First-principles data

Compound	Symmetry	Case	Theory	Remark	Result
monoclinic K2Cu2GeBr6	C2/m	-	r²SCAN+rVV10	-	volume per atom 29 Å3/atom
SiO2/Si(111):Na_i, abrupt interface	-	1.95×10¹⁴ per cm²	DFT (r2SCAN)	includes band bending; a lone dopant may differ; an idealized interface; this method failed its lab check	ΔV_dopant (electron energy, SiO2 − Si) -2.34 eV
BaNi8P4	I4/m	-	DFT (r2SCAN)	-	DOS at EF 0.57 per eV per atom
Ca2AuSi2	C2/m	(20-1) surface, ending in Si over Ca	DFT (r2SCAN)	-	outward relaxation of surface Si atoms relative to the slab center -0.49 Å
orthorhombic CaPtZn2	Cmcm	-	DFT (r2SCAN)	-	per-atom electron population of the occupied Pt(5d) states 9.5; platinum 5d band centre (filled states only, Fermi level at zero) -3.36 eV; per-atom electron population of the occupied Zn(3d) states 10; zinc 3d band centre (filled states only, Fermi level at zero) -7.38 eV
orthorhombic AgCu2PS4	Pmn21	-	r²SCAN shifted to the HSE06 gap	-	calculated onset energy in excess of the band gap Eg 0.25 eV; absorption threshold for vertical transitions at α = 10 μm⁻¹ 3.20 eV; direct absorption coefficient at 589 nm 0.00 per μm; ideal solar cell efficiency for a 0.5 μm thick absorber with direct absorption only 8.3 %
monoclinic LaFe2Br8	Cm	-	r²SCAN+U+rVV10	-	per-atom electron population of the occupied La(5d) states 1.6; per-atom electron population of the occupied La(4f) states 0.2; band center ε_4f − E_VBM of occupied La states -1.71 eV; per-atom electron population of the occupied Fe(3d) states 6.1; band center ε_3d − E_VBM of occupied Fe states -4.84 eV; per-atom electron population of the occupied Br(4p) states 5.4
trigonal VSn2S4Se2	P-3m1	-	vdW-DF2	-	N(E) within ~0.2 eV of EF 0.424 states/eV per atom; degree of spin polarisation around EF 83.85 %; maximum local spin moment 1.481 μB